Simulation summary

compound	symmetry	case	theory	remark	result
Na3Tm2InSe6	C2/m	In vacancy	r²SCAN+rVV10 with HSE06 band edges	further charges may be stable; 4f levels left out	transition level ε(-3/-2) measured from the VBM 1.23 eV; transition level ε(-3/-2) measured down from the CBM 0.98 eV
Fr2NbSeCl5	I4mm	-	DFT (PBEsol)	-	elastic stiffness coefficient c$_{13}$ 7.80 GPa; elastic stiffness coefficient c$_{33}$ 14.96 GPa; elastic stiffness coefficient c$_{44}$ 5.89 GPa; Poisson's ratio (Voigt–Reuss–Hill average) 0.290; longitudinal sound velocity v$_l$ (polycrystalline) 1.985 km/s; speed of sound (shear waves, polycrystal) 1.079 km/s
trigonal AgScSe$_2$	P$\bar{3}$m1	selenium vacancy (V$_{\mathrm{Se}}$)	r²SCAN with HSE06 band edges	further charges may be stable	transition level ε(0/+2) measured from the VBM 0.43 eV; transition level ε(0/+2) measured down from the CBM 1.09 eV
orthorhombic ScZrIr$_2$Ga$_4$	Amm2	-	r2SCAN meta-GGA	-	cell volume per atom 16.6 Å³ per atom
orthorhombic Cs$_5$Au$_4$Br	Immm	-	r²SCAN shifted to the HSE06 gap	-	refractive index for 589 nm light polarised parallel to the a-axis 2.15; index of refraction for b-polarized light (589 nm) 2.15; index of refraction along c at a wavelength of 589 nm 2.14
melt-quenched amorphous Sb–Se (35 at.% Sb and 65 at.% Se)	-	-	r²SCAN+rVV10	this method failed its lab check; its conductivities tend to be low	vibrational thermal conductivity at 100 K in the Allen–Feldman model 0.151 W m-1 K-1; vibrational thermal conductivity at 150 K in the Allen–Feldman model 0.161 W m-1 K-1; vibrational thermal conductivity at 200 K in the Allen–Feldman model 0.165 W m-1 K-1; vibrational thermal conductivity at 250 K in the Allen–Feldman model 0.167 W m-1 K-1; vibrational thermal conductivity at 400 K in the Allen–Feldman model 0.169 W m-1 K-1; vibrational thermal conductivity at 500 K in the Allen–Feldman model 0.169 W m-1 K-1
tetragonal Fe$_{10}$ZnAl$_5$	I422	-	r2SCAN meta-GGA	-	Fe 3d partial density of states at the Fermi level per eV per Fe atom 0.39; Zn 3d partial density of states at the Fermi level per eV per Zn atom 0.008; Al 3p partial density of states at the Fermi level per eV per Al atom 0.17
tetragonal Co$_2$ZnGa$_2$	P4/mbm	-	r²SCAN + SOC	-	μ$_{orb}$ of Co (spins ∥ c) 0.044 μ_B; m$_L$(Co) with spins along the a direction 0.036 μ_B
YCo4Sb2	P42/mnm	-	r2SCAN meta-GGA	-	Y 4d electron count per atom (filled states) 2.4; Y 4d-band center vs. E$_F$ (occupied states) -2.80 eV; Co 3d electron count per atom (filled states) 7.9; Co 3d-band center vs. E$_F$ (occupied states) -2.23 eV; Sb 5s electron count per atom (filled states) 1.5; Sb 5s-band center vs. E$_F$ (occupied states) -10.53 eV
MnZrO3	P63cm	-	r²SCAN+U	-	formation energy per atom -3.08 eV atom⁻¹
Al2Mo3O12	Pbcn	interstitial Al, in the growth that favours it most	r²SCAN with HSE06 band edges	further charges may be stable	formation energy E$_f$ of the defect with charge +3 for a Fermi level at the top of the valence band -4.82 eV; formation energy E$_f$ of the defect with charge +2 for a Fermi level at the top of the valence band -2.88 eV; formation energy E$_f$ of the defect with charge +1 for a Fermi level at the top of the valence band 1.03 eV; formation energy E$_f$ of the defect with charge 0 for a Fermi level at the top of the valence band 4.80 eV
monoclinic Sc$_6$PdAs$_2$S$_3$	C2/m	-	r2SCAN meta-GGA	-	elastic constant C$_{44}$ 81.1 GPa; elastic constant C$_{55}$ 43.3 GPa; elastic constant C$_{66}$ 42.7 GPa; elastic constant C$_{15}$ 18.5 GPa; elastic constant C$_{25}$ -10.3 GPa; elastic constant C$_{35}$ -7.9 GPa
cubic Bi$_2$Pt$_2$O$_7$	Fd$\bar{3}$m	substitutional zirconium on the bismuth site (Zr$_{\mathrm{Bi}}$)	r²SCAN with HSE06 band edges	further charges may be stable	number of unpaired electrons in the +1 charge state 0.00; number of unpaired electrons in the 0 charge state 1
triclinic DyCoSn$_2$	P$\bar{1}$	-	r2SCAN meta-GGA	-	Dy 5d partial density of states at the Fermi level per eV per Dy atom 0.28; Co 3d partial density of states at the Fermi level per eV per Co atom 0.44; Sn 5s partial density of states at the Fermi level per eV per Sn atom 0.016; Sn 5p partial density of states at the Fermi level per eV per Sn atom 0.16
Tl2PrNdS4	P2/m	-	r²SCAN+rVV10	4f levels left out	energy above the ground-state hull 0.0 meV per atom; ρ$_{calc}$ 6.12 g/cm3; formation energy E$_f$ calculated with spin–orbit coupling (SOC) -1.638 eV atom⁻¹
triclinic C$_{28}$H$_{26}$N$_4$S$_4$	P$\bar{1}$	-	HSE06 hybrid DFT	-	calculated smallest direct band-gap energy E$_g$,dir 1.21 eV; calculated band gap with SOC 1.20 eV
melt-quenched amorphous aluminum-nitrogen-oxygen (42.9 at.% Al, 14.3 at.% N and 42.9 at.% O)	-	substitutional fluorine on the nitrogen site (F$_{\mathrm{N}}$), site-averaged	HSE06 hybrid DFT	this method missed its lab check in oxides; a learned potential made the glass; only 3 of 6 sites gave a value	unrelaxed charge transition level from E$_{VBM}$, 0 → +1 in the 0 geometry 1.04 eV; vertical defect level below E$_c$, charge state 0 to +1 3.69 eV
orthorhombic Al$_2$NP	Pmn2$_1$	-	r2SCAN meta-GGA	doubtful	directional harmonic mean hole mass ⟨1/m$_h$*⟩⁻¹ 0.413 m₀
NiSn(SO4)2	C2/m	-	r²SCAN+U	-	EFG tensor eigenvalue V$_{zz}$ for S -1.00 ×10²¹ V/m²; η$_Q$(S) 0.79; unsigned quadrupole coupling constant (QCC) of S 1.68 MHz; highest nuclear quadrupole resonance frequency of sulfur 0.923 MHz
monoclinic Tl$_2$In$_3$I$_5$	C2/m	-	r²SCAN+rVV10	-	elastic constant C$_{44}$ 5.6 GPa; elastic constant C$_{55}$ 10.7 GPa; elastic constant C$_{66}$ 18.1 GPa; elastic constant C$_{15}$ -3.4 GPa; elastic constant C$_{25}$ -7.6 GPa; elastic constant C$_{35}$ 11.1 GPa
NiIrO4	I41md	-	r²SCAN+U	-	spectral width of the hyperbolic regime 0.00 eV; mean imaginary dielectric constant ε₂ due to interband transitions at wavelengths of 800 to 2500 nm 27
hexagonal CdSe(10$\bar{1}$0) on a m-LaVO$_4$(001) substrate, fit 2	-	-	r²SCAN+rVV10	-	work of interfacial separation 0.452 J m-2; shortest nearest-neighbor distance across the interface 2.37 angstrom; dipole potential step across the interface 0.599 eV
orthorhombic MgPdAuZn	Pmmm	-	r2SCAN meta-GGA	-	L* 85; CIELAB a* (+ red, − green) -2; colour coordinate b* 9; chroma (C*$_{ab}$) 9
B1 MgO(100) on cubic YN(100)	-	-	r²SCAN+rVV10 with HSE06 band edges	-	VBM of the film relative to the substrate -2.70 eV; CBM of the film relative to the substrate 2.93 eV